First-principles data

Within r2SCAN+rVV10 shifted to the HSE06 gap, triclinic AuI7 in P-1 is found to have a theoretical absorption onset relative to the band gap of 0.15 eV, a photon energy at which the direct absorption coefficient reaches 10 μm⁻¹ of 1.28 eV and a theoretical maximum power conversion efficiency of a 0.5 μm thick solar cell from direct absorption of 26.6 %. tetragonal Ti5Ta2 in I4/mmm was studied in HSE06 hybrid DFT, where its D(E) averaged from about 0.2 eV below to about 0.2 eV above E_F equals 1.447 states/eV per atom. rhombohedral ZnAuNiY in R3m ((0001)-plane biaxial strain: +2.25%) was studied in SevenNet-l3i5 (machine-learned potential) (remark: without LO-TO splitting), where its highest Γ-point phonon frequency equals 169 cm⁻¹. Within r2SCAN with HSE06 band edges, interstitial H in AgHg2GaS4 in I-42m is found to have a transition level ε(0/+) measured from the VBM of 1.18 eV and a transition level ε(0/+) measured down from the CBM of 0.01 eV. The (11-20) surface of SmPd2Al3 in P6/mmm was studied in r2SCAN meta-GGA, where its surface energy γ equals 1.6 J m-2. monoclinic CaN in C2/m (absolute temperature 300 K) was studied in r2SCAN meta-GGA, where its lattice thermal conductivity along the a axis within a single 100 nm grain equals 3.0 W/mK, its intragrain lattice thermal conductivity along b for a grain size of 100 nm equals 7.4 W/mK and its intragranular κ_lat along the c axis (grain size 100 nm) equals 4.7 W/mK. Within r2SCAN meta-GGA, orthorhombic Pt4Ni3Mn in Pmma is found to have a saturation magnetization of 0.85 T and a spin polarization at E_F of -46 %. Within r2SCAN with HSE06 band edges, F on S's site in CdBeS2 in Pna21 (site 4a at 0.05 0.6 0.66, in the growth that favours it most) (remark: further charges may be stable) is found to have a defect formation energy of the +1 charge state for E_F at the valence band edge of -0.25 eV, a defect formation energy of the 0 charge state for E_F at the valence band edge of 2.12 eV and a defect formation energy of the -1 charge state for E_F at the valence band edge of 4.39 eV. Within r2SCAN meta-GGA, hexagonal Ga3AgLa3Ge2 in P-62m is found to have a distance between the nearest silver and gallium atoms of 2.81 Å, a distance between the nearest gallium and germanium atoms of 2.90 Å and a distance between the nearest lanthanum and silver atoms of 3.04 Å. triclinic C8H7CoN3O2S2(011) surface in P-1 (top layer S, then C, from the bulk band edges) was studied in r2SCAN+rVV10, where its conduction band minimum below the vacuum level equals 4.4 eV. Within r2SCAN meta-GGA, BaTi6O13 in P-1 is found to have a r2SCAN phonon thermal conductivity in the a direction at 300 K from Boltzmann transport theory of 2.32 W/mK, a b-axis κ_l at T = 300 K obtained by solving the BTE with the r²SCAN functional of 2.35 W/mK, a κ_ph ∥ c (300 K, BTE, r2SCAN) of 2.15 W/mK, a r2SCAN BTE mean free path Λ_50 at 50% thermal conductivity accumulation at 300 K of 26.5 nm, an average LTC at 300 K excluding isotope scattering, from r2SCAN Boltzmann transport calculations of 2.33 W/mK and a four-phonon contribution to the total scattering rate of heat-carrying phonons at 300 K (BTE, r2SCAN) of 6.0 %. BaBi2Nb2O9 in Cmc21 was studied in r2SCAN shifted to the HSE06 gap, where its refractive index extrapolated to infinite wavelength equals 2.24, its ε_∞ equals 5.04, its RI at 589 nm equals 2.32, its optical birefringence (λ → ∞) equals 0.003, its Δn at 589 nm equals 0.006 and its Abbe number (ν_d) equals 24. Within r2SCAN meta-GGA, Sc5Co2AgIn2 in P4/mbm is found to have a volume per atom of 20 Å³ per atom. Within r2SCAN meta-GGA, monoclinic Pt2Ni5Co in C2/m is found to have a Bader partial charge averaged over Co sites of 0.47 e, a Bader partial charge averaged over Ni sites of 0.17 e and a Bader partial charge averaged over Pt sites of -0.67 e. cubic ordered Hf0.25Ti0.75N in Pm-3m was studied in r2SCAN meta-GGA, where its interband ε_2 averaged over 800–2500 nm equals 5.4. rhombohedral BiPd8Ca3 in R3m was studied in r2SCAN meta-GGA, where its reflectance at 450 nm equals 50 %, its reflectance at 550 nm equals 55 %, its reflectance at 633 nm equals 58 % and its reflectance at 650 nm equals 59 %.